Computed values

## PdTe2(0001) (P-3m1) on YScO3(110) (Pnma)
r2SCAN+rVV10 with HSE06 band edges results
remark: this method failed a lab check: a barrier's change between two metals on one substrate
electron barrier: 3.75 eV
hole barrier: 2.56 eV

## Ca/AlAs(001)
r2SCAN with HSE06 band edges results
remark: this method failed a lab check: a barrier's change between two contacts on one III–V crystal; this method failed a lab check: a barrier's change between two nitrides or other such compounds on Si or Ge
electron barrier: 0.0309 eV
hole barrier: 1.96 eV

## monolayer PtSe2 on Cd(0001)
r2SCAN+rVV10 with HSE06 band edges results
remark: this method failed a lab check: a barrier's change between two contacts, against spectra
electron barrier: 0.554 eV
hole barrier: 1.19 eV

## Be/InAlP2(110)
r2SCAN with HSE06 band edges results
remark: this method failed a lab check: a barrier's change between two contacts on one III–V crystal; this method failed a lab check: a barrier's change between two nitrides or other such compounds on Si or Ge
electron barrier: 0.968 eV
hole barrier: 1.26 eV

## SrSn2As2(0001) (R-3m) on Ba2ZrO4(001) (I4/mmm)
r2SCAN+rVV10 with HSE06 band edges results
remark: this method failed a lab check: a barrier's change between two metals on one substrate
electron barrier: 2.89 eV
hole barrier: 1.72 eV

## CoAl(100) (Pm-3m) on MgF2(110) (P42/mnm)
r2SCAN+rVV10 with HSE06 band edges results
remark: this method failed a lab check: a barrier's change between two metals on one substrate
electron barrier: 2.15 eV
hole barrier: 7.48 eV

## Fe3Al2Si4(010) (Cmcm) on CdS(110) (F-43m)
r2SCAN+rVV10 with HSE06 band edges results
remark: this method failed a lab check: a barrier's change between two metals on one substrate
electron barrier: -0.04 eV
hole barrier: 2.15 eV

## IrSi/AlGaN2(10-10)
r2SCAN with HSE06 band edges results
remark: this method failed its lab check
electron barrier: 1.60 eV
hole barrier: 2.58 eV

## Ag2F(10-10) (P-3m1) on CuInS2(101) (I-42d)
r2SCAN+rVV10 with HSE06 band edges results
remark: this method failed a lab check: a barrier's change between two metals on one substrate
electron barrier: 0.564 eV
hole barrier: 0.624 eV

## ZrRu2/AlN(10-10)
r2SCAN with HSE06 band edges results
remark: this method failed its lab check
electron barrier: 2.56 eV
hole barrier: 3.04 eV

## InAlAs2–a-Sc0.8Ga0.2O1.5 interface
r2SCAN with hybrid band edges results
remark: a learned potential made the glass; this method failed its lab check
electron barrier: 1.588 eV
hole barrier: 2.828 eV

## TbMg(100) (Pm-3m) on Sc2Si2O7(110) (C2/m)
r2SCAN+rVV10 with HSE06 band edges results
remark: this method failed a lab check: a barrier's change between two metals on one substrate; 4f levels left out
electron barrier: 0.70 eV
hole barrier: 5.68 eV

## Ac(110) (Fm-3m) on B(11-20) (R-3m)
r2SCAN+rVV10 with HSE06 band edges results
remark: this method failed a lab check: a barrier's change between two metals on one substrate
electron barrier: 1.68 eV
hole barrier: 0.370 eV

## TiAl3(001) (I4/mmm) on BaTiO3(110) (P4mm)
r2SCAN+rVV10 with HSE06 band edges results
remark: this method failed a lab check: a barrier's change between two metals on one substrate
electron barrier: 0.05 eV
hole barrier: 3.23 eV

## Ti4P3/GaN(0001)
r2SCAN with HSE06 band edges results
remark: this method failed its lab check
electron barrier: 0.35 eV
hole barrier: 2.80 eV

## MgPd(110) (Pm-3m) on Sc2Si2O7(110) (C2/m)
r2SCAN+rVV10 with HSE06 band edges results
remark: this method failed a lab check: a barrier's change between two metals on one substrate
electron barrier: 1.37 eV
hole barrier: 5.01 eV

## monolayer MoSSe (Se side down) on HfN(100)
r2SCAN+rVV10 with HSE06 band edges results
remark: this method failed a lab check: a barrier's change between two contacts, against spectra
electron barrier: 0.385 eV
hole barrier: 1.56 eV

## R-3m Bi3Se4(0001) on R-3 ZnSnF6(01-12)
r2SCAN+rVV10 with HSE06 band edges results
remark: this method failed a lab check: a barrier's change between two metals on one substrate
electron barrier: 0.15 eV
hole barrier: 6.18 eV

## ZrOs2/diamond(111)
r2SCAN with HSE06 band edges results
remark: this method failed its lab check
electron barrier: 4.08 eV
hole barrier: 1.21 eV

## ScNi2(100) (Fd-3m) on KLaO2(10-14) (R-3m)
r2SCAN+rVV10 with HSE06 band edges results
remark: this method failed a lab check: a barrier's change between two metals on one substrate
electron barrier: 1.16 eV
hole barrier: 3.97 eV

## CoSi2 on ZnSe(001)
r2SCAN with HSE06 band edges results
remark: this method failed a lab check: a barrier's change between two contacts on one III–V crystal; this method failed a lab check: a barrier's change between two nitrides or other such compounds on Si or Ge
electron barrier: 1.09 eV
hole barrier: 1.20 eV

## amorphous Hf0.9Ta0.1O1.49N0.37 on GaN
r2SCAN with hybrid band edges results
remark: a learned potential made the glass; this method failed a lab check: barrier for electrons
electron barrier: 0.995 eV

## Fm-3m VN(100) on Pnnm FeP2(101)
r2SCAN+rVV10 with HSE06 band edges results
remark: this method failed a lab check: a barrier's change between two metals on one substrate
electron barrier: 0.969 eV
hole barrier: 0.646 eV

## CuSe2(010) (Pnnm) on InP(110) (F-43m)
r2SCAN+rVV10 with HSE06 band edges results
remark: this method failed a lab check: a barrier's change between two metals on one substrate
electron barrier: 0.63 eV
hole barrier: 0.75 eV

## Pd2B on InGaAs2(110)
r2SCAN with HSE06 band edges results
remark: this method failed its lab check
electron barrier: -0.01 eV
hole barrier: 0.53 eV

## Rh2P/ZnO(000-1)
r2SCAN with HSE06 band edges results
remark: this method failed its lab check
electron barrier: 0.81 eV
hole barrier: 1.69 eV

## Fd-3m MgCu2(100) on Pnma GeSe(001)
r2SCAN+rVV10 with HSE06 band edges results
remark: this method failed a lab check: a barrier's change between two metals on one substrate
electron barrier: 0.66 eV
hole barrier: 0.68 eV

## La in place of Ti at the interface of C54-TiSi2(111) on Si(001), 1.12×10¹⁴ per cm²
HSE06 results
remark: a lone dopant may differ; an idealized interface; the same calculation in r2SCAN failed its lab check
electron barrier: 0.39 eV
hole barrier: 0.76 eV

## I4/mmm NbGa3(001) on I4/mmm Ba3In2O6(001)
r2SCAN+rVV10 with HSE06 band edges results
remark: this method failed a lab check: a barrier's change between two metals on one substrate
electron barrier: -0.45 eV
hole barrier: 2.57 eV

## Hf2Pd/β-Ga2O3(100)
r2SCAN with HSE06 band edges results
remark: this method failed its lab check
electron barrier: 0.13 eV
hole barrier: 4.06 eV

## EuSi2 on SiGe(110)
r2SCAN with HSE06 band edges results
electron barrier: 0.920 eV
hole barrier: 0.115 eV

## R-3m PtCoO2(0001) on R-3c Al2O3(0001)
r2SCAN+rVV10 with HSE06 band edges results
remark: this method failed a lab check: a barrier's change between two metals on one substrate
electron barrier: 3.27 eV
hole barrier: 4.92 eV